Calculated properties

- YAgOTe in R-3m: PBEsol (remark: doubtful: the gap is so narrow that the bands may be crossed or inverted) calculated smallest direct gap 0.144 eV